DFT results

r2SCAN predicts that Zn4Ga4Al (space group I4/mmm) has a number of electrons in occupied 3p states per Al atom of 2.1 and an Al 3p-band center vs. EF (occupied states) of -4.91 eV.

r2SCAN gives a (011̄5) slab of zirconium tantalum carbide (ZrTa₂C₂) (space group R3̄m, No. 166) a γ_surf of 2.23 J/m2.

r2SCAN+rVV10 with HSE06 band edges predicts that Nb on Mo's site in MoO3-II (space group P21/m) has a ZPL of the conduction-band-to-defect transition (initial charge state 0) of 2.10 eV, a Franck–Condon shift for electron capture at charge 0 of 1.14 eV, an average vibrational quantum for electron capture by a centre of charge 0 of 72 meV, a lower-bound estimate of the Huang–Rhys parameter S for electron trapping in charge state 0 of 15.9, a classical CC-diagram barrier to nonradiative electron trapping by a defect of charge 0 of 0.21 eV and a luminescence band maximum for radiative capture of an electron by the defect with charge 0 of 0.97 eV.

r2SCAN predicts that intermetallic Pd₄AgZn₅ (space group P4/mmm, No. 123) has an absorption cross section per unit volume of a small sphere in water from 400 to 700 nm of 29 μm²/μm³ and an absorption cross section per unit volume of a small sphere in water from 700 to 1350 nm of 3.3 μm²/μm³.

r2SCAN with the gap of HSE06, with independent particles gives yttrium ruthenium oxide (Y₅Ru₂O₁₂) (space group C2/m, No. 12) a 365 nm k value of the film of 0.20 and a refractive index n of the film at 365 nm of 2.45.

r2SCAN predicts that alpha-SrSiO3 (space group C2/c) has a phonon cut-off frequency ν_max of 1148 cm^-1, a phonon band center of 434 cm^-1, a first-moment Debye temperature of 832 K, a largest gap in the phonon spectrum of 174 cm^-1, a zero-point vibrational energy (ZPVE) of 80.6 meV/atom and an isochoric specific heat capacity (298 K) of 0.532 J/g·K.

G₀W₀@r2SCAN gives calcium gold phosphide (CaAuP) (space group P6₃/mmc, No. 194) a τe at 2 eV (G₀W₀) of 18.3 fs, an inelastic mean free path (IMFP) of 2 eV electrons from G₀W₀ of 7.5 nm, an inelastic mean free path (IMFP) of 5 eV electrons from G₀W₀ of 1.2 nm, a G0W0 hole lifetime at 2 eV of 20.8 fs and a hole IMFP at 2 eV (G0W0) of 10.5 nm.

r2SCAN+rVV10 predicts that Cs₃GeCl₇ (space group P4/mbm, No. 127) has an average electron effective mass of 2.60 m_0.

r2SCAN with HSE06 band edges gives a N substitutional on O in barium hafnium oxide (Ba₃Hf₂O₇) (space group I4/mmm, No. 139) (at (x, y, z) = (0, 0.5, 0.1), Wyckoff 8g) (remark: further charges may be stable) a ZPL of the conduction-band-to-defect transition (initial charge state 0) of 3.12 eV.

r2SCAN+rVV10 shifted to the HSE06 gap gives Na3AsBr6 (space group P21/c) an index of refraction at 5° to the a-axis for a wavelength of 589 nm of 2.20, a refractive index nb at 589 nm of 2.22 and a refractive index (589 nm, nearly ⊥ ab plane) of 2.22.

HSE06 predicts that rubidium potassium copper arsenide (Rb₃KCu₂As₂) (space group Pm, No. 6) (in the Rb₃KCu₂P₂ lattice) has an average electron effective mass of 0.34 m_0.

r2SCAN gives SrIn7 (space group Fm-3m) an interband ε2 at 0.5 eV of 133, an interband ε2 at 0.75 eV of 97, an interband ε2 at 1 eV of 63, an interband ε2 at 1.25 eV of 42, an interband ε2 at 1.5 eV of 31 and an interband ε2 at 2 eV of 13.

r2SCAN with spin–orbit coupling gives tantalum oxide (TaO₂) (space group I4₁/a, No. 88) a spin-orbit-induced spin splitting in the valence band of 0.00 meV, a VB spin-splitting coefficient α of 0.00 eV Å, a spin-splitting energy ΔE (CB) of 0.00 meV and a conduction-band spin-splitting coefficient α of 0.00 eV Å.

r2SCAN+rVV10 predicts that Fm-3m SrSe(100) on P4/nmm BaHBr(001) has an ideal work of separation (W_sep) of 0.639 J/m2, a minimum distance across the interface d_min of 3.00 Å and an interfacial dipole shift of -0.769 eV.

r2SCAN predicts that an intermetallic Th₃Tl₅(110) slab (space group Cmcm, No. 63) (terminated by a half layer of Tl, with Th beneath) has a Δz of surface Tl (positive away from the slab center) of -0.27 Å.

r2SCAN gives KLuC₂O₆ (space group C2/c, No. 15) a dNN(C–O) of 1.26 Å, a dNN(Lu–O) of 2.23 Å and a dNN(K–O) of 2.76 Å.